Computed values

orthorhombic CsYCdSe3 (#63), at 600 K by r2SCAN+rVV10 => median free path (heat carriers) 4.4 nm, median speed (heat carriers) 1.5 km/s, median lifetime (heat carriers) 3.4 ps
rhombohedral Co5AlO8 (#166), at 300 K by r2SCAN+U => median free path (heat carriers) 180 nm, median speed (heat carriers) 4.1 km/s, median lifetime (heat carriers) 37 ps